We ran r2SCAN on Mn4BiSb3 (#25) and found that its magnetization M is 1.89 Bohr magnetons per atom.
We ran PBEsol on LiPdGa2 (Fm-3m) (+0.8% biaxial strain in the (001) plane) and found that its density of states within about 0.2 eV of the Fermi energy is 0.229 states/eV per atom, its mean magnitude of the group velocity on the Fermi surface is 10.50 10⁵ m/s, its strain energy per atom is 0.421 meV atom⁻¹ and its average of the two in-plane principal stresses (tension taken as positive) is 0.623 GPa.
When In4P3As (I-42m) is calculated with PET-OMAD-S (machine-learned potential), the bulk elastic modulus is 62 GPa.
When trimagnesium dibismuthide (#155) is calculated with PBE, the density is 5.36 g/cm³, the energy relative to the most stable decomposition products is 56 meV atom⁻¹, the atomisation energy per atom is 2.08 eV/atom and the density of states at the Fermi energy is 0.03 per eV per atom. In experiments on Mg3Bi2 (P-3m1), the density is 5.945 g/cm³ (298 K).